HSE predicts that the (10-1) surface of Bi2(SeO3)3 (P21/c) (ending in O over O and 2 Se, from the bulk band edges) has a conduction band minimum below the vacuum level of 2.49 eV. GGA-PBEsol predicts that BrClPb(110) surface (Pnma, No. 62) (slab thickness = 5.9 Å) has a conduction band minimum below the vacuum level of 3.27 eV. HSE predicts that S3SeSr4(101) surface (C2/m, No. 12) (outermost layer S3SeSr4, subsurface S3SeSr4, from the bulk band edges) has a conduction band minimum below the vacuum level of 1.82 eV. HSE predicts that CuDy2O14S2Te2(001) surface (P-1, No. 2) (outermost layer Dy, subsurface O, from the bulk band edges) (remark: 4f levels left out) has a conduction band minimum below the vacuum level of 3.83 eV.